Simulation summary

| Crystal | Symmetry | Method | Remark | Result |
|---|---|---|---|---|
| strontium iron molybdate | P4/mmm | rev-vdW-DF2 | other calculations of this phase find no net moment | total magnetic moment 3.30 μB per formula unit |
| PdNiCr8 | Cmmm | DFT (PBEsol) | doubtful | magnetic moment per formula unit 0.01 μB |
| SnCo2Mg2 | P4/mbm | DFT-LDA | other calculations of this phase find no net moment | net moment per formula unit 0.84 μB |
| BiAl2Sb | I-42d | r²SCAN+rVV10 | - | total spin moment 0.00 μB per formula unit |
| SnAlCuO4 | Imma | DFT-LDA | - | total magnetic moment 0.00 μB/formula unit |
| Eu4ClF7 | P-43m | DFT (PBEsol) | another spin order may be lower | net magnetic moment 28.00 μB/formula unit |
| CuNi2Co | Pmm2 | DFT (PBEsol) | another spin order may be lower | magnetic moment 2.74 μB per formula unit |
| pyrite-type nickel disulfide | - | r²SCAN+rVV10 | in its own antiferromagnetic order | magnetic moment per formula unit 0.00 μB |
| MgLi5NaTe4 | P2_1/m | optB86b-vdW | - | net moment 0.00 μB/formula unit |
| CrLi8O6 | R-3 | DFT (PBEsol) | another spin order may be lower | magnetic moment 2.00 μB/formula unit |
| HgBi2Pb2Te5 | R-3m | r²SCAN+rVV10 | - | net moment per formula unit 0.00 μB |
| VAg3La2Ca3F18 | Pm | DFT (r2SCAN) | the magnetic order is undecided | total spin moment 2.00 μB per formula unit |